According to r2SCAN+SOC, YMnIr$_{2}$Al in I$\bar{4}$m2 (remark: not the ground state) has a net spin moment of 0.77 Bohr magnetons per atom.

At the DFT (r2SCAN) level, KY3F10 in Fm-3m shows an electron band mass of 1.20 m_0.